Computed values

Compound	Symmetry	Method	Volume of the conventional unit cell [Å³]	Number of atoms in the cell
CsTlO2	C2/m	HSE06	145.0	8